Calculated properties

Calculations on AuAl (P63/mmc) with vdW-DF2 yield a unit cell volume (4 atoms) of 83.16 Å³.

With DFT (PBEsol), we obtain for tetragonal LaRh2Zn2B (P4/mmm) a unit cell volume of 95.98 Å³ and a number of formula units Z of 1.

With DFT (PBEsol), we obtain for trigonal Mg5ZnO6 (P31m) a unit cell volume of 142.3 Å³ and a number of atoms in the cell of 12.

With rev-vdW-DF2, we obtain for 4H-SnS2 (P63mc) a unit cell volume (6 atoms) of 138.9 Å³.

With r2SCAN+U, we obtain for Sr2Mn2O5 (Fmm2) a unit cell volume (36 atoms) of 466.9 Å³.

With DFT (r2SCAN), we obtain for Ga2SbP (P-4m2) a unit cell volume of 97.30 Å³, a number of atoms in the cell of 4 and a volume per atom of 24.33 Å³.

With DFT (r2SCAN), we obtain for rhombohedral BaPt2Au (R-3m) a unit cell volume (hexagonal axes) of 305.3 Å³ and a number of formula units Z of 3.

Calculations on orthorhombic AuCo2Sn2 (Pmma) with DFT (PBEsol) yield a unit cell volume of 160.1 Å³ and a number of atoms in the cell of 10.

Calculations on rhombohedral Hf2PSe2 (R-3m) with rVV10 yield a unit cell volume (hexagonal axes) of 336.8 Å³ and a number of atoms in the cell of 15.

With HSEsol+SOC, we obtain for tetragonal BaAuInGe2 (I4mm) a unit cell volume of 236.6 Å³ and a number of atoms in the cell of 10.

With r2SCAN+rVV10, we obtain for triclinic Sr3SnN (P-1) a unit cell volume (10 atoms) of 297.4 Å³.

With PET-OMat-S+D3(BJ) (machine-learned potential), we obtain for rhombohedral InSbSTe2 (R3m) a unit cell volume (hexagonal axes, 15 atoms) of 424.7 Å³.

Calculations on tetragonal zirconium oxide with rVV10 yield a unit cell volume of 69.96 Å³ and a number of atoms in the cell of 6.

Calculations on tetragonal ZrS2 (zirconium(IV) sulfide) (P4_2/nmc) with DFT (PBEsol) yield a unit cell volume (6 atoms) of 120.2 Å³.

Calculations on tetragonal Ta2Ru4NiRh (P4/mmm) with DFT (PBEsol) yield a unit cell volume of 111.5 Å³ and a number of atoms in the cell of 8.

Calculations on monoclinic In2BBi3 (Cm) with optB88-vdW yield a unit cell volume (12 atoms) of 335.8 Å³ and a volume per atom of 27.98 Å³.